* Cu3SiO4 (I-42m), (114) surface, ending in O over 2 Cu: r2SCAN work function Φ 5.1 eV
* C14 MgCo2 (P63/mmc), (0001) surface, ending in Co over Mg: r2SCAN work function Φ 3.5 eV